{"compound": "LaPbSbTe", "space_group": "P4/mmm, No. 123", "method": "r2SCAN+rVV10", "volume of the conventional unit cell (4 atoms) [Å³]": 138.7}
{"compound": "Pt2CuIn intermetallic", "space_group": "I4/mmm, No. 139", "method": "PET-OMAD-S (machine-learned potential)", "volume of the conventional unit cell [Å³]": 121.3, "number of formula units Z": 2}
{"compound": "Bi3SbTe6", "space_group": "Cm, No. 8", "method": "r2SCAN+D4", "volume of the conventional unit cell [Å³]": 697.6, "number of atoms in the cell": 20}
{"compound": "palladium copper gallium phosphide (Pd4CuGaP)", "space_group": "P4/mmm, No. 123", "method": "DFT-HSE06", "volume of the conventional unit cell (7 atoms) [Å³]": 100.7}
{"compound": "lithium strontium silver oxide (LiSr2AgO4)", "space_group": "P4/mmm, No. 123", "method": "DFT-r2SCAN", "volume of the conventional unit cell (8 atoms) [Å³]": 111.1}
{"compound": "Mg4SSe3", "space_group": "Pm, No. 6", "method": "SevenNet-0 (machine-learned potential)", "volume of the conventional unit cell [Å³]": 208.3, "number of formula units Z": 1}
{"compound": "copper mercury lead sulfide (Cu2HgPbS4)", "space_group": "I-42m, No. 121", "method": "PET-OMat-S (machine-learned potential)", "volume of the conventional unit cell [Å³]": 364.5, "number of formula units Z": 2, "volume per atom [Å³]": 22.78}
{"compound": "AlB2-type TiB2", "space_group": "P6/mmm", "method": "DFT-PBEsol", "volume of the conventional unit cell (Z = 1) [Å³]": 25.15}
{"compound": "tin ditelluride", "space_group": "Pa-3, No. 205", "method": "DFT-r2SCAN", "volume of the conventional unit cell [Å³]": 440.0, "number of formula units Z": 4}
{"compound": "TiLi2 intermetallic", "space_group": "P6/mmm, No. 191", "method": "DFT-PBEsol", "volume of the conventional unit cell (3 atoms) [Å³]": 49.00}
{"compound": "MgMoN2", "space_group": "P63/mmc", "method": "r2SCAN-L", "volume of the conventional unit cell (Z = 2) [Å³]": 77.47, "volume per atom [Å³]": 9.684}
{"compound": "lithium copper tantalum selenide (Li2CuTaSe4)", "space_group": "P-42m, No. 111", "method": "DFT-HSE06", "volume of the conventional unit cell (8 atoms) [Å³]": 226.3, "volume per atom [Å³]": 28.29}